We ran RPBE on ordered Ge0.3Si0.7 (R3m) and found that its hole mass (harmonic mean over directions) is 0.173 m_e.

When CsCl-type LuHg (Pm-3m) is calculated with r2SCAN+SOC, the computed band gap is 0.00 eV.

We ran r²SCAN on fergusonite-type neodymium tantalate (remark: 4f moments left out) and found that its magnetic moment is 0.00 μB per atom.

When Sr2HfRuO6 (I4/m) is calculated with PBE, the volume is 13.1 Å³ per atom.

We ran r²SCAN on Li2NbMoO4 (P-6m2) and found that its density is 5.94 g/cm³, its energy above competing phases is 151 meV/atom, its cohesive energy is 5.56 eV/atom and its states at Fermi level is 0.18 per eV per atom.

When Mg5Tl (Cm) is calculated with r²SCAN, the density is 3.83 g/cm³, the energy above competing phases is 41 meV/atom, the cohesive energy is 1.77 eV/atom and the states at Fermi level is 0.36 per eV per atom.

We ran SevenNet-0 (machine-learned potential) on NbMoCN (P3m1) and found that its lowest optical phonon at the zone centre (negative if imaginary) is 102.6 cm⁻¹.

We ran SevenNet-0 (machine-learned potential) on Ag2InAu (P4/mmm) and found that its volume is 18.9 Å³ per atom.

When ZrSiC2 (P3m1) (-1.2% uniaxial strain along [11-20]) is calculated with r²SCAN (remark: doubtful), the electron effective mass is 0.24 electron masses.

We ran r²SCAN on Mg2Mo3F15 (P2/m) and found that its computed least direct gap is 0.12 eV.

We ran r2SCAN+rVV10 on CaNbVO6 (Cm) and found that its density is 4.04 g/cm³, its energy above competing phases is 27 meV/atom and its cohesive energy is 6.43 eV/atom.

When zinc-blende beryllium sulfide (F-43m) is calculated with PET-OMAD-S (machine-learned potential), the volume is 14.2 Å³ per atom.